r²SCAN run on Ga3Ca4Ge (Pmm2) finished: shear modulus = 30 GPa, Young modulus = 72 GPa